We ran r²SCAN+rVV10 on Cu2AgTeSe4 [I-42m] and found that its unit cell volume is 389.0 Å³ and its number of atoms in the cell is 16. When sphalerite-type cadmium selenide is calculated with DFT (r2SCAN), the unit cell volume (Z = 4) is 231.8 Å³ and the volume per atom is 28.98 Å³. We ran DFT (PBE) on AlNa3H4I2 [Cmc2_1] and found that its unit cell volume (40 atoms) is 1280 Å³. When Fe4TaHf3 [P4/mmm] is calculated with WC, the unit cell volume is 118.2 Å³, the number of formula units Z is 1 and the volume per atom is 14.77 Å³. We ran DFT (PBEsol) on In5PAs4 [Imm2] and found that its unit cell volume is 549.6 Å³ and its number of formula units Z is 2. We ran DFT (r2SCAN) on Ir3Zr5N [P4/mmm] and found that its unit cell volume (Z = 1) is 154.6 Å³ and its volume per atom is 17.18 Å³. We ran Stillinger-Weber (force field) on Hg3SSe2 [Imm2] and found that its unit cell volume is 325.1 Å³ and its number of atoms in the cell is 12. We ran DFT (PBE) on AlGa3O6 [Cm] and found that its unit cell volume is 212.0 Å³ and its number of formula units Z is 2. When Mo3S5Se [R3] is calculated with r²SCAN+rVV10, the unit cell volume (hexagonal axes, 27 atoms) is 515.3 Å³. When W2SiP [P4mm] is calculated with SOGGA11, the unit cell volume is 57.50 Å³ and the number of formula units Z is 1. When InPt12Cr3 [P4/mmm] is calculated with DFT (r2SCAN), the unit cell volume (16 atoms) is 242.7 Å³. When SnSi5C6 [Cm] is calculated with PET-OMAD-S (machine-learned potential), the unit cell volume is 268.8 Å³, the number of formula units Z is 2 and the volume per atom is 11.20 Å³.